Computed values

r2SCAN gives Ca2MgAu4Si3 (calcium magnesium gold silicide) (P-4m2) an energy above hull (E_hull) of 40 meV per atom, an E_coh per atom of 3.92 eV/atom, a D(EF) of 0.39 per eV per atom, a γ_bare of 9.2 mJ/(mol K²), a volumetric mass density of 8.30 g/cm3 and an E_form (SOC) of -0.589 eV/atom.
a learned potential, harmonic, on a structure that the potential relaxed and DFT didn't predicts that HfTa4WN6 (hafnium tantalum tungsten nitride) (P3) has an upper edge divided by lower edge of the lowest-frequency gap in the phonon spectrum computed with a machine-learning force field (1 without a gap) of 2.13, a ZPE (MLIP) of 73.5 meV per atom and a S_vib (298 K, MLIP) of 221 J/(mol K).